[PBEsol] Cu₅Pt₂Ge (Pbam, orthorhombic): cell volume V = 203.4 Å³, number of atoms in the cell = 16, volume per atom = 12.71 Å³
[MACE-MPA-0 (machine-learned potential)] Co₂Gd₂SiGe₅ (Amm2, orthorhombic): volume of the unit cell (20 atoms) = 352.5 Å³
[PET-OMat-S+D3(BJ) (machine-learned potential)] Rb2TiBr6 (Fm-3m): unit cell volume = 1146 Å³, number of atoms in the cell = 36
[PET-MAD-S 1.6 (machine-learned potential)] ZrHfCSi (Pmn2₁, orthorhombic): volume of the conventional unit cell = 132.7 Å³, number of formula units Z = 2
[HSE06] CaSrNI (P6₃mc, hexagonal): unit cell volume (Z = 2) = 198.7 Å³
[r2SCAN] Ga₄Ni₂Li (P4/mmm, tetragonal): unit cell volume (Z = 1) = 94.43 Å³
[r²SCAN+rVV10] SnPb₄S₅ (I4/mmm, tetragonal): unit cell volume = 516.8 Å³, number of formula units Z = 2, volume per atom = 25.84 Å³
[r2SCAN] Bi₂Ag₂S₃Se (C2, monoclinic): unit cell volume = 377.5 Å³, number of formula units Z = 2
[WC] AlNi₂Mg (Fm-3m, cubic): unit cell volume = 200.5 Å³, number of formula units Z = 4
[r2SCAN] Be₂AuRh (Fm-3m, cubic): unit-cell volume (16 atoms) = 182.6 Å³
[r²SCAN+D4] Ga₃AlSr₂S₄Se₄ (Pm, monoclinic): unit cell volume = 351.0 Å³, number of formula units Z = 1
[AM05] SnLiMg (F-43m, cubic): volume of the conventional unit cell = 259.8 Å³, number of atoms in the cell = 12, volume per atom = 21.65 Å³